DFT results

When YNi4ZnGa2 (R-3m) is calculated with r2SCAN meta-GGA, the energy of formation is -0.40 eV/atom.